CoFe4Pt3 (C2/m, No. 12) was studied in r2SCAN meta-GGA, where its formation energy equals -0.14 eV atom⁻¹.
Within r2SCAN+D3(BJ), a 2D sheet of diindium monoxide (two monolayers in the same orientation, indium above oxygen) (remark: doubtful) is found to have a bilayer E_bind per unit area of 0.383 J m-2.
Ba2UO2N2 (I4/mmm) was studied in r2SCAN meta-GGA, where its energy above hull (E_hull) equals 0.0 meV atom⁻¹, its cohesive energy equals 5.88 eV atom⁻¹, its ρ equals 7.52 g/cm³ and its formation energy per atom including spin-orbit coupling equals -2.370 eV atom⁻¹.
NbRhSn half-Heusler was studied in r2SCAN meta-GGA, where its Poisson's ratio (Voigt–Reuss–Hill average) equals 0.318, its polycrystalline longitudinal sound velocity equals 5.449 km s⁻¹, its aggregate shear-wave velocity V_S equals 2.814 km s⁻¹ and its Debye temperature derived from elastic moduli equals 348.1 K.
Electrons in Na5Hf2F13 (C2/m) was studied in HSE06 + SOC, where its Seebeck coefficient α for a doping density of 1e+18/cm³ at 900 K equals -587 μV K⁻¹, its Seebeck coefficient α for a doping density of 1e+19/cm³ at 900 K equals -390 μV K⁻¹, its Seebeck coefficient α for a doping density of 1e+20/cm³ at 900 K equals -204 μV K⁻¹ and its Seebeck coefficient α for a doping density of 1e+21/cm³ at 900 K equals -84 μV K⁻¹.
Within r2SCAN meta-GGA, AuO3Sr2 (Immm, No. 71) is found to have a formation energy of -2.08 eV atom⁻¹.
digallium tetrabromide (C2/m, No. 12) was studied in HSE06 hybrid DFT, where its calculated minimum direct band gap equals 3.486 eV, its harmonic average of the effective mass of holes over crystal directions equals 0.961 m_e and its median optical transition energy equals 7.844 eV.
F8OsRb2 (Imm2, No. 44) was studied in r2SCAN meta-GGA, where its valence-band separation E_v1 − E_v2 equals 2.18 eV.
Within HSE06 hybrid DFT, CaGa2Li2Sc (P-3m1, No. 164) (biaxially strained by +3% in the (0001) plane) (remark: without LO-TO splitting) is found to have an ω_max(Γ) of 360 1/cm.
Within r2SCAN meta-GGA, Zn3WN4 (Pmn21) is found to have a Bader volume averaged over Zn sites of 10.6 Å^3, a Bader volume averaged over W sites of 11.6 Å^3 and a Bader volume averaged over N sites of 13.5 Å^3.
K3LiPa2Se6 (C2/m, No. 12) was studied in r2SCAN+rVV10, where its conduction-band effective mass at 19° from the normal to the (001) plane equals 9.6 m_e, its m_e* (19° from [100]) equals 14 m_e and its electron effective mass along [010] equals 21 m_e.
Within r2SCAN with HSE06 band edges, a Mg-on-In substitution in indium orthoniobate (C2/m, No. 12) is found to have an E(+/−) - E_VBM of 0.86 eV and an E_CBM - E(+/−) of 4.20 eV.
Within HSE06 + SOC, In0.375Al0.625P/In0.125Al0.1875Ga0.6875As on GaAs(001) is found to have a conduction band offset (In0.125Al0.1875Ga0.6875As relative to In0.375Al0.625P) of 0.004 eV, a valence band offset (In0.375Al0.625P relative to In0.125Al0.1875Ga0.6875As) of -0.761 eV, a calculated energy gap of In0.375Al0.625P of 2.141 eV and a calculated energy gap of In0.125Al0.1875Ga0.6875As of 1.384 eV.
Within MACE-MPA-0 (machine-learned potential), Au2Ti (I4/mmm, No. 139) (ε = +2.4% along [100], all other strain components zero) is found to have a lowest optical phonon frequency at Γ (imaginary shown as negative) of 105.0 1/cm.
Bi2CuIrO6 (P-1, No. 2) was studied in r2SCAN+U, where its volume per atom equals 12.6 Å³/atom.
Within HSE06 + SOC, the In0.625Al0.375As0.0625P0.9375/Zn0.875Mg0.125S0.0625Se0.9375 heterojunction, (110) orientation, at the in-plane lattice constant of In0.1875Al0.8125As is found to have a valence band offset (In0.625Al0.375As0.0625P0.9375 relative to Zn0.875Mg0.125S0.0625Se0.9375) of 0.449 eV, a calculated energy gap of In0.625Al0.375As0.0625P0.9375 of 2.170 eV and a calculated energy gap of Zn0.875Mg0.125S0.0625Se0.9375 of 2.312 eV.
Within r2SCAN meta-GGA, O4Se4TiY4 (C2/m, No. 12) is found to have a C11 of 120 GPa, a C12 of 46.2 GPa, a C13 of 55.9 GPa, a C22 of 184 GPa, a C23 of 41.1 GPa and a C33 of 148 GPa.
Within r2SCAN+rVV10, C7H17Cl3NOTa (P-1, No. 2) is found to have an electron effective mass along a direction 9° from [01−1] of 4.8 m_e and a m_e* (9° from [100]) of 14 m_e.
Within HSE06+D3(BJ), PtS6SnZr (P3m1, No. 156) (+0.75% shear deformation between [1-100] and [0001]) is found to have a lowest optical phonon frequency at Γ (imaginary shown as negative) of 30.03 1/cm.
Within DD-RSH-CAM, N on Se's site in MgCdTeSe (R3m) is found to have an acceptor ionization energy (0/−) of 0.11 eV and an E_CBM - E(0/−) of 2.24 eV.
Gd6CoCl10 (P-1) was studied in r2SCAN+rVV10 and HSE06, where its highest polar LO phonon frequency equals 273 1/cm.
AgGeO5Sb (C2/c, No. 15) was studied in r2SCAN + SOC, where its hole-band spin splitting equals 0.00 meV, its spin-splitting coefficient α_VB equals 0.00 eV Å, its conduction band spin-splitting energy equals 0.00 meV and its spin-splitting strength α in the conduction band equals 0.00 eV Å.
Within r2SCAN meta-GGA, a (01-12) slab of As2C3Zr5 (R-3m, No. 166) (As-terminated, with Zr, Zr, C and ZrC beneath) is found to have a surface relaxation Δz of the outer As atoms (relative to the slab center, outward positive) of 0.20 angstrom.
B2K3Nb3O12 (P31m, No. 157) was studied in r2SCAN meta-GGA, where its C11 equals 294 GPa, its C12 equals 111 GPa, its C13 equals 66.7 GPa, its C33 equals 143 GPa, its C44 equals 22.2 GPa and its C15 equals -1.2 GPa.